formula  symmetry  theory  N_V (300 K) [cm⁻³]  energy separation to the next valence band of the same spin [eV]  energy separation between the spin-up and spin-down valence-band maxima [eV]
CsEuZnO3  Cmcm  r2SCAN meta-GGA  2.1e+20  0.00  1.02
triclinic Mn₃Fe₂W(PO₄)₆  No. 1  r2SCAN+U  3.8e+20  0.05  1.15